Calculated properties

Crystal  Space group  Case  Theory  Remark  Result  measured
hexagonal CrSi₂  -  under biaxial strain of +0.75% in the (0001) plane  hybrid DFT (HSE06)  -  length of lattice vector a 4.380 Å; length of lattice vector c 6.253 Å; crystal density 5.188 g/cm3; average nearest-neighbor distance ⟨dNN⟩ 2.437 Å; minimum first-shell coordination distance d_min of Cr 2.439 Å; distance from Cr to its farthest first-shell neighbor 2.533 Å  unstrained CrSi2 (C40, P6222): a = 4.42, c = 6.35 Å, density 4910 kg/m³
MoMnSr₂O₆  I4/m, #87  -  r²SCAN+U  -  average net Bader charge per Sr atom 1.63 e; average net Bader charge per Mn atom 1.83 e; average net Bader charge per Mo atom 2.64 e; average net Bader charge per O atom -1.29 e  -
La4MgCo  F-43m  (100) surface, ending in half a plane of Mg over La  DFT (r2SCAN)  -  work function Φ 2.99 eV  -
PtRh₄Ti₅(101)  P4/mmm, #123  11.4 Å thick film  DFT (PBEsol)  -  DOS near EF (about ±0.2 eV) 1.075 states/eV per atom  -
Ga₂CuO₄  I4₁/amd, #141  -  DFT (r2SCAN)  -  formation energy from the elements -1.64 eV atom⁻¹  Ga2CuO4 (Fd-3m): formation enthalpy -1228 kJ/mol (298 K)
C₇H₅ClO₃  P2₁/c, #14  -  r²SCAN+rVV10  -  C 2p electron count per atom (filled states) 2.6; mean energy of the filled carbon 2p states measured from the valence band edge -5.32 eV; H 1s electron count per atom (filled states) 0.6; mean energy of the filled hydrogen 1s states measured from the valence band edge -6.76 eV; O 2p electron count per atom (filled states) 4.7; mean energy of the filled oxygen 2p states measured from the valence band edge -4.98 eV  -
Cu₇La₂Ba₄O₁₅  Cmmm, #65  -  DFT (r2SCAN)  -  magnetization M 0.00 Bohr magnetons per atom  -
NaMnAs  P4/nmm  -  DFT (r2SCAN)  -  Na phonon band center 148 cm-1; Mn phonon band center 173 cm-1; As phonon band center 148 cm-1  -
YPrO₂  R-3m, #166  -  DFT (r2SCAN)  doubtful: the cell isn't fully relaxed  formation energy from the elements -3.17 eV atom⁻¹  -
ZrCuAl  P-62m  -  hybrid DFT (HSE06)  without LO-TO splitting  top zone-centre optical mode 339 cm-1  -
Tb3CuSnS7  P63  Cu on Tb's site, in the growth that favours it most  r²SCAN with HSE06 band edges  -  midgap formation energy 1.62 eV  -
Pt₇Mo  I4/mmm, #139  -  DFT (r2SCAN)  -  modulus of elasticity in shear 83.1 GPa; tensile modulus 226 GPa; transverse contraction ratio 0.36; crystal density 19.9 g/cm3; bulk modulus 272 GPa; universal anisotropy 0.57  -